According to diffusion Monte Carlo on cohesion (with LDA's fixed nodes, against r2SCAN), orthorhombic RbCaAsO4 (Cmcm) has a DMC correction to the cohesive energy of 0.03 eV/atom.
At the diffusion Monte Carlo on cohesion (with LDA's fixed nodes, against r2SCAN) level, NaSbTe2 (R-3m) shows a DMC correction to the cohesive energy of 0.02 eV/atom.
According to diffusion Monte Carlo on cohesion (with LDA's fixed nodes, against r2SCAN), YBO2Se (Cmc21) has a DMC correction to the cohesive energy of 0.04 eV/atom.